Simulation summary

Ag3 Cs1 Nd2 Te5 in Cmcm by r2SCAN+rVV10 -> hole mass (along a) 0.19 m_e, hole mass (along c) 0.62 m_e, hole mass (along b) 1.3 m_e